* 2L 1T-TaS2: r²SCAN+rVV10 normal stiffness 72.8 GPa/nm, interfacial shear stiffness 23.6 GPa/nm, interlayer gap between outermost atomic planes 2.938 angstrom
* bilayer CuTe2Cl: r²SCAN+rVV10 (remark: this method failed a lab check: normal stiffness) normal stiffness 59.8 GPa/nm